compound & space group & theory & result \\
\hline
MnFe4 & R-3m & MACE-MPA-0 (machine-learned potential) & cell volume V (hexagonal axes, 15 atoms) 160.9 Å³; volume per atom 10.73 Å³ \\
Be2GeB2O7 & Imm2 & r2SCAN meta-GGA & cell volume V 195.1 Å³; number of atoms in the cell 24; volume per atom 8.130 Å³ \\
Cu2Te & P-3m1 & r²SCAN+D4 & cell volume V (Z = 1) 52.41 Å³; volume per atom 17.47 Å³ \\
monoclinic ScSr2SbO6 & - & r2SCAN meta-GGA & cell volume V (Z = 2) 260.6 Å³; volume per atom 13.03 Å³ \\
calcium scandium boride (CaScB4) & No. 191 & r2SCAN meta-GGA & cell volume V 66.48 Å³; number of atoms in the cell 6; volume per atom 11.08 Å³ \\
Heusler GaPd2Sc & - & DFT (PBE) & cell volume V 261.0 Å³; number of atoms in the cell 16 \\
Ga4SbAs3 & P-43m & MS2 & cell volume V 194.5 Å³; number of formula units Z 1 \\
nickel palladium antimonide (NiPd3Sb2) & No. 36 & r2SCAN meta-GGA & cell volume V 403.9 Å³; number of formula units Z 4 \\
Ca5B3O9F & No. 8 & vdW-DF2 & cell volume V 474.8 Å³; number of formula units Z 2 \\
rubidium thallium sulfide (RbTlS) & No. 156 & DFT (PBEsol) & cell volume V (3 atoms) 99.71 Å³ \\
In4NAs3 & No. 25 & SOGGA & cell volume V 193.0 Å³; number of formula units Z 1 \\
CsThPa2O3N3 & C2/m & r²SCAN+rVV10 & cell volume V (40 atoms) 723.6 Å³; volume per atom 18.09 Å³ \\
beta-FeB & Pnma & DFT (PBE) & cell volume V (8 atoms) 63.69 Å³ \\
Cd2OS & No. 122 & r²SCANh & cell volume V (Z = 4) 325.2 Å³; volume per atom 20.33 Å³ \\
tantalum manganese carbide (TaMnC) & No. 189 & TM & cell volume V (9 atoms) 93.05 Å³ \\
BiSc6SbPS3 & No. 5 & HSE06 hybrid DFT & cell volume V 491.3 Å³; number of formula units Z 2 \\
A-type yttrium(III) oxide & No. 164 & DFT (PBEsol) & cell volume V 65.87 Å³; number of formula units Z 1; volume per atom 13.17 Å³ \\
KNa2BiBr6 & R3 & HSE06 hybrid DFT & cell volume V (hexagonal axes) 1041 Å³; number of atoms in the cell 30 \\
Cd2BiBF4 & No. 5 & HSE06 hybrid DFT & cell volume V 819.8 Å³; number of atoms in the cell 32 \\
L12 niobium trialuminide & - & DFT (PBEsol) & cell volume V (4 atoms) 62.49 Å³ \\
tantalum molybdenum nitride (TaMo2N4) & No. 164 & r2SCAN meta-GGA & cell volume V 78.33 Å³; number of atoms in the cell 7 \\
La-Mg-Ni compound LaMg4Ni & No. 51 & r2SCAN meta-GGA & cell volume V 273.6 Å³; number of atoms in the cell 12; volume per atom 22.80 Å³ \\
cesium lutetium cadmium telluride (CsLuCdTe3) & No. 63 & r²SCAN+rVV10 & cell volume V (24 atoms) 866.4 Å³ \\
RbLi3TiO4 & P-1 & r2SCAN meta-GGA & cell volume V 204.1 Å³; number of atoms in the cell 18 \\